At the DFT (PBEsol) level, rhombohedral Ga7P2Bi3Sb2 (R3m, #160) shows a cell volume (hexagonal axes, Z = 3) of 1146 Å³.

According to PET-MAD-S 1.6 (machine-learned potential), monoclinic ordered Zr1.5Ti0.5N (Pm, #6) has a unit-cell volume of 181.5 Å³, a number of atoms in the cell of 12 and a volume per atom of 15.13 Å³.

At the hybrid DFT (HSE06) level, orthorhombic GaAl4As3P2 (Cmc2_1, #36) shows a unit cell volume of 877.2 Å³ and a number of formula units Z of 4.

At the DFT (r2SCAN) level, cubic Cr4RhPd (F-43m, #216) shows a unit cell volume of 326.9 Å³ and a number of atoms in the cell of 24.

At the DFT (r2SCAN) level, cubic ordered NaIn0.5Ga0.5 (F-43m, #216) shows a cell volume V (16 atoms) of 354.6 Å³ and a volume per atom of 22.16 Å³.

According to PET-OMAD-S (machine-learned potential), orthorhombic LaAuZn (Pnma, #62) (remark: doubtful: it relaxed to a cell whose proportions differ from the given one's by over 8%) has a volume of the unit cell (Z = 4) of 262.3 Å³.

At the PET-OMat-S (machine-learned potential) level, cubic RhIn2 (Fm-3m, #225) shows a unit cell volume (Z = 4) of 261.8 Å³ and a volume per atom of 21.82 Å³.

According to r2SCAN+U, monoclinic RbVF4·2H2O (C2/c, #15) has a volume of the unit cell of 563.5 Å³ and a number of atoms in the cell of 48.

At the DFT (PBE) level, Sc3GaGe (Pm-3m) shows a unit-cell volume of 126.1 Å³, a number of formula units Z of 1 and a volume per atom of 25.22 Å³.

At the WC level, NaCl-type gallium(III) phosphide shows a volume of the unit cell of 134.3 Å³ and a number of atoms in the cell of 8.

According to PET-OMat-S (machine-learned potential), monoclinic LaYSc8Ga2N12 (C2/m, #12) has a volume of the unit cell of 590.2 Å³ and a number of atoms in the cell of 48.

At the HSEsol level, rhombohedral LaBiAl2O6 (R3, #146) shows a cell volume V (hexagonal axes) of 319.2 Å³, a number of atoms in the cell of 30 and a volume per atom of 10.64 Å³.